r2SCAN run on Ca1 S1 Se2 Sn2 (Amm2, no. 38) finished: cell volume = 627.7 Å³, number of formula units Z = 4
r2SCAN run on Ca2Zn4SiGe3 (Amm2) finished: cell volume V (20 atoms) = 376.5 Å³
PBEsol run on LaSb5O12 (R-3m) finished: cell volume (hexagonal axes) = 765.6 Å³, number of atoms in the cell = 54
MACE-MPA-0 (machine-learned potential) run on Co2 Mn1 Zn1 (R-3m, no. 166) (remark: not the ground state) finished: unit cell volume (hexagonal axes, 12 atoms) = 142.2 Å³